* cubic HfZrFe2 (Fm-3m): r2SCAN computed band gap 0.00 eV
* cubic Mg3Zr (Pm-3m): r2SCAN colour CIELAB (L*) 72, colour CIELAB (a*) 4, colour CIELAB (b*) -1, colour CIELAB (C*) 4